Computed values

DFT-r2SCAN run on F1 O3 P1 Zn1 (P-1) finished: me* = 0.54 m_e
MS1 run on Ge1 Li1 Lu1 Pd1 (F-43m) finished: me* = 0.30 m_e